Q: What does HSE12s give for Ta4SnC2As (space group P-6m2) (+2.4% biaxial strain in the (0001) plane, other dimensions held)?
A: The N(E) within ~0.2 eV of EF is 0.293 states/eV per atom, the total energy per atom referenced to zero strain is 23.70 meV/atom and the direction-averaged in-plane stress σip (positive for tension) is 10.31 GPa.

Task: estimate the DFT-r2SCAN result for monoclinic Ag4Au2PtNi (space group Pm, No. 6) (+1.5% biaxial strain parallel to (001)).
Answer: N(E) within ~0.2 eV of EF 0.463 states/eV per atom, total energy per atom referenced to zero strain 4.939 meV/atom and direction-averaged in-plane stress σip (positive for tension) 3.096 GPa

Task: estimate the WC result for hexagonal Ru2Si (space group P63/mmc, No. 194).
Answer: N(E) within ~0.2 eV of EF 1.336 states/eV per atom

Task: estimate the vdW-DF3-opt1 result for rhombohedral Sn3Te4 (space group R-3m, No. 166).
Answer: N(E) within ~0.2 eV of EF 0.234 states/eV per atom

Q: What does r²SCAN+rVV10+SOC give for the rhombohedral Rh2BaSb(11-20) surface (space group R-3m, No. 166) (6.7 Å thick layer)?
A: The N(E) within ~0.2 eV of EF is 0.488 states/eV per atom.

Q: What does WC give for HoSH (space group P-6m2)?
A: The N(E) within ~0.2 eV of EF is 1.772 states/eV per atom, the average Fermi velocity is 0.255 10⁵ m/s, the near-EF spin polarization is -100 % and the maximum atom-resolved spin moment is 4.005 μB.

Task: estimate the SCAN result for Zr3TiN (space group Pm-3m).
Answer: N(E) within ~0.2 eV of EF 0.992 states/eV per atom

Q: What does DFT-r2SCAN give for the orthorhombic PtHfSi2(010) surface (space group Pmn21, No. 31) (5.7 Å thick layer) (remark: doubtful)?
A: The N(E) within ~0.2 eV of EF is 0.354 states/eV per atom.